First-principles data

[DFT (LDA)] ZrPdIn5 [P4/mmm]: unit cell volume = 147.3 Å³, number of formula units Z = 1
[DFT-PBE] GdCd4O(BO3)3 [Cm]: unit cell volume (36 atoms) = 448.2 Å³
[optB86b-vdW] cubic Sc2O3 [Ia-3, No. 206]: unit cell volume (Z = 16) = 950.4 Å³, volume per atom = 11.88 Å³
[DFT (LDA)] orthorhombic InCuO [Cmme, No. 67]: volume of the unit cell (12 atoms) = 193.1 Å³
[r2SCAN+rVV10] monoclinic Ge2SiAs3 [C2/m, No. 12]: conventional cell volume = 562.1 Å³, number of formula units Z = 4
[PET-MAD-S 1.6 (machine-learned potential)] TiHfSi4 [F222]: volume of the conventional unit cell = 361.5 Å³, number of formula units Z = 4, volume per atom = 15.06 Å³
[DFT-r2SCAN] hexagonal SrAgCu [P-6m2, No. 187]: unit cell volume (3 atoms) = 73.05 Å³, volume per atom = 24.35 Å³
[DFT-r2SCAN] cubic KAlO2: unit cell volume (Z = 8) = 508.2 Å³